Simulation summary

Task: estimate the r²SCAN result for NaSiBO$_4$ (P6$_3$) (remark: signs depend on the cell's orientation).
Answer: purely electronic Pockels coefficient r13 0.05 pm/V, purely electronic Pockels coefficient r51 0.05 pm/V, purely electronic Pockels coefficient r41 0.00 pm/V and purely electronic Pockels coefficient r33 -0.05 pm/V